Calculations on V6Si5 (Ibam, orthorhombic) with r²SCAN yield an absorptive part ε2 of the interband dielectric function averaged from 800 to 2500 nm of 38. With r²SCAN+rVV10 with HSE06 band edges, we obtain for orthorhombic PbZrO3(001) on a rhombohedral LaCuO2(01-12) substrate a band offset VBM(film) − VBM(substrate) of 0.16 eV and a band offset CBM(film) − CBM(substrate) of -0.12 eV. Calculations on GaI (I4/mmm, tetragonal) with r²SCAN+rVV10 yield an n-type DOS effective mass of 0.69 m₀, a CB effective density of states at 300 K of 1.4e+19 per cm³, an energy offset of the second conduction band from the first of 2.66 eV, a hole eff. mass of 0.37 m₀, a valence band DOS mass of 0.94 m₀ and an effective density of states for holes at T = 300 K of 2.3e+19 per cm³. With r²SCAN + spin-orbit coupling, we obtain for conduction electrons in Bi2MgO6 (P42/mnm, tetragonal) (remark: The undoped crystal's own electrons and holes change the coefficient by 10 μV/K or more up to 10¹⁸ per cm³ at 300 K, up to 10¹⁹ at 600 K and up to 10¹⁹ at 900 K, and the second set's often at heavier doping and lower temperature too. Those values hang on the gap, and on giving electrons and holes the same relaxation time. r2SCAN usually makes a gap too narrow. HSE06 gives these bands a gap of 1.09 eV) an absolute Seebeck coefficient S(T = 600 K) at doping level N = 1e+18 cm⁻³ of -148 μV K⁻¹, an absolute Seebeck coefficient S(T = 600 K) at doping level N = 1e+19 cm⁻³ of -151 μV K⁻¹ and an absolute Seebeck coefficient S(T = 600 K) at doping level N = 1e+20 cm⁻³ of -62 μV K⁻¹. Calculations on Ta7W5 (P4/mmm) with r²SCAN with the coupling to phonons yield a linear specific heat coefficient at the r2SCAN level of 38.61 mJ/(mol K²). With r²SCAN+rVV10 shifted to the HSE06 gap, we obtain for KMnPuS3 (Cmcm) a RI (long-wavelength limit) of 2.20, an optical dielectric constant of 4.82, an index of refraction at 589 nm of 2.32, a birefringence Δn at long wavelengths of 0.257, an optical birefringence at 589 nm of 0.360 and an energy at which direct absorption first reaches 1 per micrometre of 2.62 eV. Calculations on V2O3(SeO3)2 (P21/c, monoclinic) with r²SCAN yield a shear elastic modulus of 28 GPa and a Young's modulus E of 69 GPa. Calculations on SmCo3B2 (P6/mmm, hexagonal) with r²SCAN yield an abs. cross section per particle volume (small sphere in water, 400–700 nm) of 16 μm²/μm³ and an abs. cross section per particle volume (small sphere in water, 700–1350 nm) of 4.6 μm²/μm³. With r²SCAN+rVV10 and r²SCAN, we obtain for ordered CdTe0.5S0.5 (R3m, rhombohedral) a Fröhlich α (electrons) of 0.364, a conduction-band polaron binding energy of 10 meV, a polaron mass for electrons of 0.11 m₀, a hole Fröhlich parameter αh of 0.823, a polaron binding energy for holes of 23 meV and a polaronic hole mass of 0.68 m₀. With r²SCAN+D3(BJ), we obtain for Hf2ZrSSe3Te2 (Cm, monoclinic) an average distance d_avg from Hf to the 6 nearest atoms of 2.707 Å and an average distance d_avg from Zr to the 6 nearest atoms of 2.753 Å. Calculations on a Co_Ru center (site 4 of 9) in Ru9Ir5 (P3m1, trigonal) (with 11.1% cobalt) with rVV10 yield an electronic density of states near the Fermi level (within about 0.4 eV) of 0.956 states/eV per atom, a near-EF spin polarization of -1.46 % and a largest local magnetic moment (spin contribution) of 1.379 Bohr magnetons. With PBEsol, we obtain for a Te_Se center in Sc2Se (P-3m1, trigonal) (1-in-9 replacement) an electronic density of states near the Fermi level (within about 0.4 eV) of 1.121 states/eV per atom. With LDA, we obtain for Ni2AuZn (I4/mmm, tetragonal) (remark: doubtful: the average over energy may be far from the value at the Fermi level itself, and can even change the other way) an electronic density of states near the Fermi level (within about 0.2 eV) of 0.889 states/eV per atom. Calculations on Zr2TeO6 (P21/c, monoclinic) with r²SCAN+D4 yield a total (electronic + ionic) dielectric constant of 26.2. With r²SCAN, we obtain for PtCuAg2 (P4mm, tetragonal) a 5d-projected electron count per Pt site in the occupied bands of 9.2, a mean energy of the filled platinum 5d states measured from the Fermi level of -2.77 eV, a 3d-projected electron count per Cu site in the occupied bands of 9.8, a mean energy of the filled copper 3d states measured from the Fermi level of -2.39 eV, a 4d-projected electron count per Ag site in the occupied bands of 9.9 and a mean energy of the filled silver 4d states measured from the Fermi level of -4.69 eV. Calculations on Cr2Rh9Pt (P-1, triclinic) with r²SCAN yield a density of states at the Fermi energy including spin-orbit interaction of 1.02 per eV per atom and an atomisation energy per atom including spin-orbit effects of 5.05 eV per atom. With r²SCAN+rVV10, we obtain for Cu6I5Cl (P3m1, trigonal) an average QTAIM charge of Cu of 0.39 e, an average QTAIM charge of I of -0.34 e and an average QTAIM charge of Cl of -0.62 e. With r²SCAN, we obtain for BaAgZn (P-6m2) an average QTAIM charge of Ba of 1.21 e, an average QTAIM charge of Ag of -0.83 e and an average QTAIM charge of Zn of -0.38 e. Calculations on SrAgGaN (P4/nmm, tetragonal) with PBEsol yield a mean atomic volume of 18.5 Å^3/atom. With r²SCAN, we obtain for RaNp2N4 (Fd-3m, cubic) a cohesive energy of 5.47 eV per atom and a ΔHf (incl. SOC) of -1.319 eV per atom. With r²SCAN, we obtain for BaZnV2O7 (P21/c) (at 300 K) a median phonon mean free path for heat conduction of 1.8 nm, a thermal-conductivity-weighted median phonon group velocity of 1.6 km s⁻¹ and a τ_median of heat-conducting phonons of 1.3 ps. Calculations on holes in YF3 (P-3c1) with r²SCAN + spin-orbit coupling yield an absolute Seebeck coefficient S(T = 600 K) at doping level N = 1e+18 cm⁻³ of 766 μV K⁻¹, an absolute Seebeck coefficient S(T = 600 K) at doping level N = 1e+19 cm⁻³ of 568 μV K⁻¹, an absolute Seebeck coefficient S(T = 600 K) at doping level N = 1e+20 cm⁻³ of 371 μV K⁻¹ and an absolute Seebeck coefficient S(T = 600 K) at doping level N = 1e+21 cm⁻³ of 185 μV K⁻¹. Calculations on Ca2Ga2GeO7 (P21) with r²SCAN yield a frequency of the strongest IR mode of 676 cm⁻¹, an IIR of the strongest band of 590 km/mol, a total infrared absorption intensity of 6492 km/mol and a highest LO frequency of the IR-active modes of 849 cm⁻¹. With r²SCAN, we obtain for a-(SiO2)0.765(B2O3)0.191(Al2O3)0.043 (remark: a learned potential made the glass) an εs of 3.806. With HSE06, we obtain for a Fe_In center in chalcopyrite AgInS2 (I-42d, tetragonal) an E_ZPL (hole capture, initial charge -1) of 0.99 eV, a Franck–Condon relaxation energy on hole trapping by the -1 charge state of 0.23 eV, an average phonon energy for hole capture in charge state -1 of 38 meV and a PL peak position for radiative hole capture by the -1 charge state of 0.76 eV. Calculations on GeNb2GaSb2 (P-4m2, tetragonal) with PET-OMat-S (machine-learned potential) yield a VRH shear modulus G of 68.40 GPa, a Young's modulus (Voigt–Reuss–Hill average) of 170.8 GPa, a C11 of 159.7 GPa, a C12 of 96.48 GPa, a C13 of 72.67 GPa and a C33 of 219.2 GPa. Calculations on C10H3Br2Cl2IN2 (P1, triclinic) with r²SCAN+rVV10 yield a stiffness matrix element C11 of 16.3 GPa, a stiffness matrix element C12 of 8.5 GPa, a stiffness matrix element C13 of 4.9 GPa, a stiffness matrix element C22 of 20.9 GPa, a stiffness matrix element C23 of 8.2 GPa and a stiffness matrix element C33 of 18.0 GPa. With r²SCAN, we obtain for the (112) surface of La2CuAl7 (P4mm) (ending in Al over Al and La2Al4) a work function φ of 4.07 eV. With r²SCAN+rVV10, we obtain for the Mössbauer hyperfine parameters of 119Sn in La4SnAs2Se (P2/m, monoclinic) a tin isomer shift referenced to SnO2 or CaSnO3 of 2.08 mm/s, a Mössbauer quadrupole splitting of tin of -0.55 mm/s, a principal component of the electric field gradient at the tin site of 6.62 ×10²¹ V/m² and an EFG asymmetry parameter η at the Sn site of 0.19. Calculations on Sc2Mg2Ir4B (I4/mmm, tetragonal) with r²SCAN yield a spectral reflectance R(λ) at 450 nm of 46 %, a spectral reflectance R(λ) at 550 nm of 53 %, a spectral reflectance R(λ) at 633 nm of 60 % and a spectral reflectance R(λ) at 650 nm of 59 %. Calculations on La2RhGa12 (P4/nbm) with r²SCAN yield a ΔHf of -0.53 eV per atom. With r²SCAN, we obtain for La2NiP2 (P63/mmc, hexagonal) a mean atomic volume of 22.5 Å^3/atom.